Calculated properties

LaPd2As2 (I4/mmm); BLYP; unit cell volume: 213.2 Å³; number of formula units Z: 2
Pb$_2$NH (#164); HISS+SOC; conventional cell volume (4 atoms): 68.63 Å³
BiPd$_4$La (#216); r2SCAN meta-GGA; unit cell volume (Z = 4): 468.5 Å³
NbZnI4 (C2/m); r2SCAN+D3(BJ); unit cell volume: 380.3 Å³; number of atoms in the cell: 12
TaN (#194); r2SCAN meta-GGA (remark: doubtful); cell volume: 42.60 Å³; number of atoms in the cell: 4; volume per atom: 10.65 Å³
Fe$_6$V$_5$Nb (#65); r2SCAN meta-GGA; volume of the conventional unit cell: 313.2 Å³; number of atoms in the cell: 24
BiAs3O6 (P21); HSE06 hybrid DFT; unit-cell volume: 369.8 Å³; number of formula units Z: 2
Pb$_2$SeTe (#160); AM05; unit-cell volume (hexagonal axes): 501.9 Å³; number of atoms in the cell: 12